crystal  space group  functional  result
GeHf2Sb  P6_3/mmc  DFT (r2SCAN)  nearest neighbours (Hf–Ge) 2.69 Å; nearest neighbours (Hf–Sb) 2.92 Å
BiMn2O8Pa  I-4m2  r2SCAN+U  nearest neighbours (Mn–O) 1.77 Å; nearest neighbours (Pa–O) 2.27 Å; nearest neighbours (Bi–O) 2.34 Å
Ga4MnRu5  P4/mmm  DFT (r2SCAN)  nearest neighbours (Mn–Ru) 2.58 Å; nearest neighbours (Ru–Ga) 2.58 Å
Pu2S6Tl  Immm  DFT (r2SCAN)  nearest neighbours (S–S) 2.07 Å; nearest neighbours (Pu–S) 2.77 Å; nearest neighbours (Tl–S) 3.35 Å
ordered Hg0.75Zn0.25S  P-43m  r2SCAN+rVV10  nearest neighbours (Zn–S) 2.34 Å; nearest neighbours (Hg–S) 2.55 Å
strontiofluorite (F2Sr)  -  DFT (r2SCAN)  nearest neighbours (Sr–F) 2.51 Å
AtBr3Cs4  Cmmm  r2SCAN+rVV10  nearest neighbours (Cs–Br) 3.57 Å; nearest neighbours (Cs–At) 3.81 Å
IrNb2Ru5  Pbam  DFT (r2SCAN)  nearest neighbours (Nb–Ru) 2.72 Å; nearest neighbours (Ru–Ir) 2.73 Å; nearest neighbours (Ru–Ru) 2.74 Å
Ac3Rb4Se8Y  R-3m  r2SCAN+rVV10  nearest neighbours (Y–Se) 2.94 Å; nearest neighbours (Ac–Se) 3.10 Å; nearest neighbours (Rb–Se) 3.44 Å
CrO5Sb  C2/c  r2SCAN+U  nearest neighbours (Cr–O) 1.69 Å; nearest neighbours (Sb–O) 1.93 Å
Gd2O7V2  P-1  r2SCAN+U  nearest neighbours (V–O) 1.68 Å; nearest neighbours (Gd–O) 2.20 Å
MoTa6V  I4/mmm  DFT (r2SCAN)  nearest neighbours (Ta–Mo) 2.78 Å; nearest neighbours (Ta–V) 2.78 Å; nearest neighbours (Ta–Ta) 2.85 Å
Au2F8Pb  I422  DFT (r2SCAN)  nearest neighbours (Au–F) 1.94 Å; nearest neighbours (Pb–F) 2.54 Å
CaLa2ScTe4  P2/m  r2SCAN+rVV10  nearest neighbours (Sc–Te) 3.01 Å; nearest neighbours (Ca–Te) 3.08 Å; nearest neighbours (La–Te) 3.20 Å
ThWB4  Cmmm  DFT (r2SCAN)  nearest neighbours (B–B) 1.74 Å; nearest neighbours (W–B) 2.41 Å; nearest neighbours (Th–B) 2.78 Å
AgBr4La  C2/m  r2SCAN+rVV10  nearest neighbours (Ag–Br) 2.88 Å; nearest neighbours (La–Br) 2.90 Å